DFT results

| crystal | space group | case | theory | result | measured |
|---|---|---|---|---|---|
| Y3IrAgAuIn3 | P-6, No. 174 | - | r²SCAN | E_hull 0.0 meV per atom; energy of cohesion 4.43 eV per atom; density of states at the Fermi level 0.50 per eV per atom; band-structure Sommerfeld coefficient γ_band 10.53 mJ/(mol K²); calculated density 9.16 g/cm3; spin-orbit-corrected formation energy per atom -0.773 eV per atom | - |
| Am4Pd3Cu | Pmm2 | - | r²SCAN | energy of cohesion 3.69 eV per atom; density of states at the Fermi level 0.58 per eV per atom; band-structure Sommerfeld coefficient γ_band 10.88 mJ/(mol K²); calculated density 11.84 g/cm3; spin-orbit-corrected formation energy per atom -0.549 eV per atom | - |
| Sr2MgOsO6 | I4/m, No. 87 | - | r2SCAN, harmonic | S_vib(298 K, r2SCAN) 224 J/(mol K); largest vibrational wavenumber at the Brillouin-zone centre (r2SCAN, LO shift omitted) 818 cm^-1; r2SCAN imaginary soft-mode frequency (most negative value, 0 if none) 0 cm^-1; minimum optical phonon frequency at q = 0 (r2SCAN, imaginary given as negative) 32 cm^-1; r²SCAN mean phonon frequency 322 cm^-1; zero-point energy (r2SCAN) 59.8 meV per atom | - |
| thorium nitride iodide (ThNI) | P4/nmm, No. 129 | - | r2SCAN+rVV10 | phonon contribution to the entropy (T = 50 K) 16.5 J/(mol K); phonon contribution to the entropy (T = 100 K) 41.7 J/(mol K); phonon contribution to the entropy (T = 200 K) 76.8 J/(mol K); phonon contribution to the entropy (T = 298 K) 101.4 J/(mol K); phonon contribution to the entropy (T = 600 K) 149.7 J/(mol K); phonon contribution to the entropy (T = 1000 K) 187.2 J/(mol K) | - |
| cristobalite-type germania (GeO2) | P4_12_12, No. 92 | - | r²SCAN | average linear CTE at 300 K 15.87 10⁻⁶/K; Grüneisen γ(300 K) 0.489; heat capacity at constant pressure (300 K) 52.80 J/(mol K); 298.15 K entropy 58.29 J/(mol K) | GeO2 (amorphous): Grüneisen parameter = 0.2 (293 K); GeO2 (amorphous, glass): linear thermal expansion coefficient = 7.63 10⁻⁶/K (298 to 573 K); GeO2 (hexagonal, P3121): heat capacity = 52.1 J/(mol K); GeO2 (tetragonal, P42/mnm): standard entropy = 39.71 J/(mol K) (298 K) |
| Ba2SmMgN3 | C2/m, No. 12 | - | PET-OMat, harmonic, on a structure that the potential relaxed and DFT didn't | first phononic band gap edge ratio from a machine-learned interatomic potential (upper/lower, 1 when there is no gap) 1.28; zero-point vibrational energy (ZPVE) from a machine-learning interatomic potential 44.1 meV per atom; MLIP vibrational entropy S_vib at 298 K 205.1 J/(mol K) | - |
| Sr5Cu2Zn5 | C2/m | - | r²SCAN | E_hull 58 meV per atom; energy of cohesion 2.14 eV per atom; density of states at the Fermi level 0.59 per eV per atom; band-structure Sommerfeld coefficient γ_band 16.7 mJ/(mol K²); calculated density 4.51 g/cm3 | - |
| Ti5Ga | Cmmm, No. 65 | at the lattice parameters of Ti5Sn | PBEsol+DMFT | coefficient of the T-linear term in the electronic heat capacity 29.070 mJ/(mol K²) | - |
| ZrTeSe4 | P2/m, No. 10 | - | r2SCAN+rVV10 | phonon contribution to the entropy (T = 50 K) 36.6 J/(mol K); phonon contribution to the entropy (T = 100 K) 96.6 J/(mol K); phonon contribution to the entropy (T = 200 K) 184.2 J/(mol K); phonon contribution to the entropy (T = 298 K) 240.6 J/(mol K); phonon contribution to the entropy (T = 600 K) 343.2 J/(mol K); phonon contribution to the entropy (T = 1000 K) 418.8 J/(mol K) | - |
| LaRuGeO | P4/nmm | - | r2SCAN+rVV10 | E_hull 59 meV per atom; energy of cohesion 6.31 eV per atom; density of states at the Fermi level 0.41 per eV per atom; band-structure Sommerfeld coefficient γ_band 3.84 mJ/(mol K²); calculated density 7.44 g/cm3 | - |
| Ti12Al3Si | Pmmm, No. 47 | - | r²SCAN | E_hull 72 meV per atom; energy of cohesion 4.76 eV per atom; density of states at the Fermi level 1.02 per eV per atom; band-structure Sommerfeld coefficient γ_band 38.4 mJ/(mol K²); calculated density 4.30 g/cm3 | - |
| VIr3In2 (101) | P4/mmm, No. 123 | 5.6-Å-thick slab | PBEsol+DMFT | coefficient of the T-linear term in the electronic heat capacity 10.032 mJ/(mol K²) | - |
| Fe2TaTe3 | P2_1/m, No. 11 | - | r2SCAN+rVV10 | constant-volume heat capacity at 50 K 55.8 J/(mol K); constant-volume heat capacity at 100 K 105.0 J/(mol K); constant-volume heat capacity at 200 K 135.0 J/(mol K); constant-volume heat capacity at 298 K 142.8 J/(mol K); constant-volume heat capacity at 600 K 147.6 J/(mol K); constant-volume heat capacity at 1000 K 148.8 J/(mol K) | - |
| Pt3As2 | C2/c | - | r²SCAN | E_hull 46 meV per atom; energy of cohesion 4.88 eV per atom; density of states at the Fermi level 0.32 per eV per atom; band-structure Sommerfeld coefficient γ_band 3.80 mJ/(mol K²); calculated density 14.25 g/cm3; spin-orbit-corrected formation energy per atom -0.287 eV per atom | - |
| CaLaPdPt | Amm2, No. 38 | - | r²SCAN | E_hull 6 meV per atom; energy of cohesion 4.91 eV per atom; density of states at the Fermi level 0.54 per eV per atom; band-structure Sommerfeld coefficient γ_band 5.12 mJ/(mol K²); calculated density 8.26 g/cm3; spin-orbit-corrected formation energy per atom -0.938 eV per atom | - |
| YNiSb | P6_3mc, No. 186 | - | r²SCAN | E_hull 72 meV per atom; energy of cohesion 4.69 eV per atom; density of states at the Fermi level 0.09 per eV per atom; band-structure Sommerfeld coefficient γ_band 0.66 mJ/(mol K²); calculated density 7.29 g/cm3; spin-orbit-corrected formation energy per atom -0.917 eV per atom | - |